Crystal	Symmetry	System	Functional	PM-phase electronic gap within DMFT [eV]	Largest long-lived local moment of the paramagnet along a single axis from dynamical mean-field theory [Bohr magnetons]	Largest instantaneous local magnetic moment along one axis from DMFT [Bohr magnetons]
Rb3PdO2	P4_12_12	double counting: following, kelvin: 600	PBEsol+DMFT at 600 K, paramagnetic	1.0	0.80	1.04